Calculated properties

* tetragonal Pd2Rh in No. 129: DFT-r2SCAN unit cell volume 523.1 Å³, number of atoms in the cell 36, volume per atom 14.53 Å³
* Sc3Zr in P63/mmc: DFT-PBEsol unit cell volume (Z = 2) 185.0 Å³
* orthorhombic Cr2W in No. 69: SevenNet-0 (machine-learned potential) volume of the conventional unit cell 159.1 Å³, number of atoms in the cell 12, volume per atom 13.26 Å³
* zinc blende InN: r2SCAN+D4 cell volume 123.9 Å³, number of atoms in the cell 8, volume per atom 15.49 Å³